Calculated properties

Compound & Space group & Theory & Remark & Result \\
\hline
tetragonal V$_{5}$Pt$_{3}$ & P$\bar{4}$m2, tetragonal & PET-MAD-S 1.6 (machine-learned potential) & - & unit-cell volume 111.8 Å³; number of atoms in the cell 8 \\
PbSe & I4/mmm & vdW-DF2 & - & unit-cell volume 288.9 Å³; number of formula units Z 4 \\
CdBe4S2Se3 & Imm2 & rVV10 & - & conventional cell volume (Z = 2) 368.6 Å³ \\
orthorhombic strontium yttrium oxide (SrY$_{2}$O$_{4}$) & Cmcm, orthorhombic & DFT (PBE) & - & unit cell volume 423.4 Å³; number of atoms in the cell 28 \\
orthorhombic Sm$_{3}$Co$_{2}$Ge$_{3}$ & Cmcm, orthorhombic & DFT (r2SCAN) & - & unit cell volume (32 atoms) 643.8 Å³ \\
BN & R3m & r2SCAN+rVV10 & - & cell volume (hexagonal axes) 176.1 Å³; number of formula units Z 15 \\
monoclinic Ta$_{4}$In & C2/m, monoclinic & DFT (r2SCAN) & - & unit-cell volume 186.7 Å³; number of atoms in the cell 10 \\
cubic Ac$_{4}$Se$_{3}$SCl$_{4}$ & P$\bar{4}$3m, cubic & DFT (r2SCAN) & - & unit cell volume (12 atoms) 371.8 Å³ \\
orthorhombic MnFe$_{2}$Co$_{2}$Ni$_{7}$ & Pmmm, orthorhombic & DFT (PBE) & - & volume of the conventional unit cell (Z = 1) 134.2 Å³ \\
hcp cadmium metal & - & DFT (r2SCAN) & - & unit cell volume (2 atoms) 43.59 Å³ \\
triclinic Ag$_{40}$Au$_{15}$Al & P1, triclinic & DFT (r2SCAN) & - & cell volume 970.5 Å³; number of formula units Z 1 \\
MnCoSn2O6 & R3 & rigid-ion Morse (force field) & not the ground state & volume of the unit cell (hexagonal axes) 345.7 Å³; number of formula units Z 3 \\